Simulation summary

| compound | symmetry | functional | result |
|---|---|---|---|
| ThSb₂ (thorium diantimonide) | P4/nmm | r2SCAN+rVV10 | volume of the conventional unit cell (6 atoms) 176.7 Å³ |
| HgCu₂GeTe₃S | Cm | GGA-PBEsol | unit cell volume 411.0 Å³; number of atoms in the cell 16 |
| Sb2SeSTe | Cc | r²SCAN | volume of the conventional unit cell (20 atoms) 672.9 Å³ |
| LuAlO₃ (LuAP) | Imma | r²SCAN | volume of the unit cell (Z = 4) 198.7 Å³; volume per atom 9.935 Å³ |
| Ga₂Pt₂ScSr | P3̄m1 | SCAN+rVV10 | cell volume V (6 atoms) 120.5 Å³ |
| PdTbGe | Pnma | r²SCAN | conventional cell volume 234.2 Å³; number of formula units Z 4 |
| BaSrScAlPo5 | Cmc21 | r²SCAN | volume of the unit cell (36 atoms) 1310 Å³ |
| β-magnesium pyrophosphate | C2/m | r2SCAN+rVV10 | unit-cell volume 232.5 Å³; number of atoms in the cell 22 |